With GGA-PBEsol, we obtain for the calcium palladium nickel phosphide CaPdNiP2 (I-4m2, tetragonal) (+2.4% uniaxial strain parallel to [001]) a lowest zone-centre optic mode frequency (negative when imaginary) of 97.58 cm^-1.